Calculated properties

Ca2 La1 S3 (P-3m1) was studied in r2SCAN, where its cell volume V (Z = 1) equals 143.4 Å³.